## Sn2CSi [P-4m2, no. 115]
PBEsol results
unit cell volume (4 atoms): 84.07 Å³

## ordered Pd3Te0.5Se3.5 [Cm, no. 8]
rVV10 results
volume of the unit cell (28 atoms): 592.6 Å³

## K6S2HCl [C2]
PET-OMat-S (machine-learned potential) results
unit-cell volume (20 atoms): 783.1 Å³

## ZrHfCu2 [Pmma]
MACE-MPA-0 (machine-learned potential) results
unit-cell volume: 140.3 Å³
number of atoms in the cell: 8

## GaAl4P2As3 [I-4m2, no. 119]
HSE06 results
volume of the unit cell (20 atoms): 438.4 Å³

## CoPd2Al3 [P-3m1, no. 164]
PET-OMAD-S (machine-learned potential) results
unit-cell volume: 79.14 Å³
number of atoms in the cell: 6

## MoRu3 [P63/mmc, no. 194]
MACE-MPA-0 (machine-learned potential) results
unit cell volume (Z = 2): 115.7 Å³

## Cs2O [P63/mmc]
PBEsol+D3(BJ) results
remark: doubtful: it relaxed to a cell whose proportions differ from the given one's by over 8%
unit cell volume: 164.0 Å³
number of atoms in the cell: 6

## Fe4B [P21/c, no. 14]
r²SCAN results
cell volume V (20 atoms): 207.8 Å³

## Sb2Te2Se [Immm, no. 71]
PBEsol+D3(BJ) results
unit cell volume (Z = 2): 286.7 Å³

## Cd4MgSTe4 [R3m, no. 160]
N12 results
cell volume V (hexagonal axes): 967.3 Å³
number of formula units Z: 3
volume per atom: 32.24 Å³

## SbSe [P-3m1, no. 164]
r2SCAN+rVV10 results
conventional cell volume: 334.3 Å³
number of atoms in the cell: 12